Computed values

TiW₃CN₃ (Amm2, orthorhombic) | GGA-PBEsol | frequency of the lowest Γ-point optical mode (negative values denote imaginary frequencies): 164.5 cm^-1 | dimensionless electron–phonon coupling λ_el-ph: 0.352 | average distance an electron travels between collisions at room temperature: 7.643 nm
C15 TaCo₂ | GGA-PBEsol | frequency of the lowest Γ-point optical mode (negative values denote imaginary frequencies): -66.61 cm^-1